r2SCAN run on Ti1 W5 (space group Cmmm, orthorhombic), (110) surface plane, top layer half a layer of Ti, then W finished: mean of the two principal surface stresses (tension positive) = 2.9 N/m
r²SCAN+U and HSE06 run on F1 Fe1 O3 Te1 (space group P2_1/c, monoclinic) finished: ε(0) = 12.6
r²SCAN + spin-orbit coupling run on Ba4 S3 Se1 (space group Cmmm, orthorhombic), holes in the valence band finished: maximum S²σ/τ at 300 K for abs(S) ≥ 100 μV/K = 23 ×10¹⁰ W/(m K² s)
r²SCAN+rVV10 run on Co3 Ir1 Se8 (space group C2/m, monoclinic) finished: average volume per atom = 18.3 Å3/atom
r2SCAN run on Bi2 Ga1 Ge2 Pt7 (space group I4/mmm, tetragonal) finished: N(EF) including spin-orbit coupling = 0.57 per eV per atom
r2SCAN run on Cu1 Mg1 Ru1 Sc1 (space group F-43m, cubic) finished: Sc 3d projected DOS at the Fermi level (states/eV per Sc atom) = 0.33, Ru 4d projected DOS at the Fermi level (states/eV per Ru atom) = 0.20, Cu 3d projected DOS at the Fermi level (states/eV per Cu atom) = 0.055
r2SCAN run on La3 Ru2 Zn9 (space group Immm, orthorhombic) finished: ε′(633 nm) = -10, absorptive part ε2 of the complex permittivity for 633 nm light = 21
AM05 run on linzhiite (FeSi2), substitutional Bi on the Si site, 1 out of 16 finished: electronic DOS in a window of about ±0.4 eV centered on the Fermi energy = 0.439 states/eV per atom, spin polarization near the Fermi level = 20.14 %, total magnetic moment per cell = 2.219 μ_B, max. atomic spin moment ms = 0.534 μ_B
HSE06 run on ZnC4H2O4 (space group C2/c, monoclinic) finished: calculated largest Eg near the Fermi energy = 5.017 eV, calculated highest occupied to lowest unoccupied eigenvalue gap = 5.017 eV
r2SCAN run on cohenite (Fe3C) finished: μ0M = 2.11 T, spin polarization at the Fermi level = -42 % [experiment: saturation magnetisation = 1.24 T (cementite)]
revPBE+D3 run on β-K3AlF6 (space group I4/m) finished: calculated energy gap = 6.76 eV
HSE06 run on Cs4 S1 Se1 (space group P4/mmm, tetragonal) finished: calculated energy gap = 2.80 eV